Computed values

Q: What does r2SCAN meta-GGA give for GeMoO4 (I41md)?
A: The unit-cell volume (24 atoms) is 250.1 Å³.

Q: What does MACE-MPA-0 (machine-learned potential) give for CdPt5 (P4/mmm)?
A: The unit-cell volume is 97.37 Å³ and the number of formula units Z is 1.